First-principles data

r2SCAN run on Mg4Sn2Bi [P21/m] finished: minimum magnesium–tin bond distance d_min = 2.88 angstrom, minimum magnesium–bismuth bond distance d_min = 3.04 angstrom
r2SCAN run on monoclinic RbSr2Th2Ti4VO16 [P21/c] finished: calculated density = 5.99 g/cm3, energy relative to the most stable decomposition products = 49 meV per atom, cohesive energy (E_coh) = 6.67 eV/atom
r2SCAN+rVV10 run on Fd-3m Ti2C(111) on P-3m1 Ba5Nb4O15(0001) finished: minimum atom–atom distance between film and substrate = 1.93 angstrom, interfacial dipole energy = 2.41 eV
r2SCAN+rVV10 run on amorphous Si70K30 oxide (remark: a learned potential made the glass; the cells have voids) finished: mass density (ρ) = 2.27 g/cm3
r2SCAN run on ecandrewsite (ZnTiO3), point defect Ni_Zn, 1 out of 8 finished: total spin moment per cell = 2 μ_B, maximum local spin moment = 1.667 μ_B
r2SCAN run on orthorhombic Mo3Mn3B4(113) slab [Amm2] finished: E_surf = 2.9 J/m2
PBEsol run on monoclinic CaFeCl5 [C2/c] (remark: not the ground state) finished: magnetization M = 0.7 μ_B/atom
HSE06 + SOC run on La4N2Te2Se [C2/m] finished: Seebeck coefficient at zero doping and 600 K with 1/τ(E) ∝ DOS(E) = 550 uV/K, Seebeck coefficient at zero doping and 900 K with 1/τ(E) ∝ DOS(E) = 194 uV/K
r2SCAN+rVV10 run on PrFe(CN)6·4H2O [Cmcm] finished: density-of-states mass of conduction electrons = 5.6 m_0, conduction band effective density of states Nc at 300 K = 3.3e+20 cm⁻³, energy separation to the next conduction band of the same spin = 3.32 eV, effective mass of holes = 7.3 m_0, density-of-states mass md* for holes = 5.6 m_0, valence band effective density of states Nv at 300 K = 3.3e+20 cm⁻³
r2SCAN run on Ba3MoO6 [P21/c] finished: minimum molybdenum–oxygen bond distance d_min = 1.93 angstrom, minimum barium–oxygen bond distance d_min = 2.58 angstrom
r2SCAN run on monoclinic Zr4CS [C2/m] finished: V/N = 19 Å³ per atom
AM05 run on monoclinic KSeAsS [Cc] finished: electron band mass = 0.83 m_0
r2SCAN run on tetragonal USnN [P4/nmm] finished: ΔHf = -1.1 eV/atom
r2SCAN run on monoclinic Mg7Au2In [C2/m] finished: compression modulus = 54 GPa
HSE06 + SOC run on trigonal La2TeS2 [P-3m1], valence-band holes finished: maximum PF/τ at 300 K = 7.9 ×10¹⁰ W/(m K² s), maximum PF/τ at 600 K = 22 ×10¹⁰ W/(m K² s), maximum PF/τ at 900 K = 36 ×10¹⁰ W/(m K² s)
r2SCAN+rVV10 run on Tl3Br7F [Cm] finished: DOS at EF with SOC = 0.23 per eV per atom
PBEsol run on Ta8Nb3 [C2/m], -2% biaxial strain in the (001) plane finished: DOS near EF (about ±0.4 eV) = 1.317 states/eV per atom, strain energy = 12.57 meV per atom, direction-averaged in-plane stress σip (positive for tension) = -5.629 GPa
HSEsol run on rhombohedral HgNi3SbO8 [R-3m] finished: ΔHf = -1.1 eV/atom
r2SCAN+rVV10 run on columbite CdTa2O6(201) slab finished: E_surf = 1.4 J/m2
r2SCAN run on Y6CoRh5 [Cmmm] finished: minimum yttrium–cobalt bond distance d_min = 2.95 angstrom, minimum yttrium–rhodium bond distance d_min = 2.95 angstrom
r2SCAN run on orthorhombic Nb2VGe6 [C222] finished: compression modulus = 144 GPa
PBEsol run on rhombohedral FeInF6 [R-3] (remark: not the ground state) finished: lowest optical phonon frequency at Γ (imaginary shown as negative) = 100.2 cm^-1
HSE06 run on triclinic C4H6Ag2F6O7S2 [P-1] finished: theoretical smallest direct gap = 4.89 eV, theoretical energy gap including spin-orbit interaction = 4.73 eV
r2SCAN run on orthorhombic Ni3B [Pnma] finished: hyperbolic bandwidth = 0.00 eV, mean interband ε″ (800–2500 nm) = 55